DFT results

DFT (r2SCAN) predicts that monoclinic Sr$_2$Pt$_3$O$_8$ in C2/m has a 5d orbital population per Pt atom (occupied states) of 7.6, a barycentre of the filled part of the Pt 5d band referenced to the valence band edge E$_v$ of -4.03 eV, a 2p orbital population per O atom (occupied states) of 5.0 and a barycentre of the filled part of the O 2p band referenced to the valence band edge E$_v$ of -3.89 eV.

r2SCAN+rVV10 gives monoclinic Ba$_5$RhI$_5$ in C2/m a density of states at the Fermi level of 0.32 per eV per atom.

DFT-PBEsol predicts that orthorhombic ordered Sn$_{0.5}$Ge$_{0.5}$O$_2$ in Cmmm (ε$_{biax}$ = +1.5% in the (001) plane) has a cell volume per atom of 11.0 Å³ per atom.

DFT (r2SCAN) gives cubic Hf$_3$Zn$_3$N in Fd$\bar{3}$m a phonon cutoff frequency of 566 cm-1, a mean phonon frequency of 192 cm-1, a first-moment Debye temperature of 368 K, a largest phonon DOS gap of 230 cm-1, an E$_{ZPE}$ of 35.7 meV per atom and a c$_V$(298 K) of 0.214 kJ/(kg K).

r2SCAN+rVV10 gives monoclinic Tl$_3$InO$_3$ in P2$_1$/m a stiffness matrix element C$_{44}$ of 7.6 GPa, a stiffness matrix element C$_{55}$ of 12.8 GPa, a stiffness matrix element C$_{66}$ of 20.8 GPa, a stiffness matrix element C$_{15}$ of 3.9 GPa, a stiffness matrix element C$_{25}$ of 1.4 GPa and a stiffness matrix element C$_{35}$ of -0.8 GPa.

DFT (r2SCAN) predicts that orthorhombic Ca$_2$VO$_4$Cl in Pbcm has a formation energy relative to the convex hull of 0.0 meV per atom, a cohesive energy of 5.77 eV atom⁻¹ and a theoretical density of 3.09 g/cm^3. Experimentally, it has a density of 3.07 g/cm³ (spodiosite type, orthorhombic, X-ray).

r2SCAN+U gives ErCu3Fe4O12 in Im-3 (remark: without LO-TO splitting) a highest Γ-point phonon frequency of 613 cm-1.

r2SCAN+rVV10 shifted to the HSE06 gap gives KSeBr₃ in P2₁/m a direct-transition absorption onset at α = 1 × 10⁴ cm⁻¹ of 2.92 eV, a calculated optical absorption onset relative to E$_g$ of 0.15 eV, a direct-transition absorption onset at α = 10 × 10⁴ cm⁻¹ of 3.01 eV, an absorption coefficient at 589 nm from direct transitions of 0.00 per μm and an ideal solar cell efficiency for a 0.5 μm thick absorber with direct absorption only of 5.3 %.